With revPBE+D3, we obtain for MgSnO3 (space group R-3) (R-3 order with 62% unlike pairs) (remark: doubtful: it includes the strain energy of another functional's geometry) an energy relative to the R-3 order with 25% unlike pairs of 147.5 meV/atom.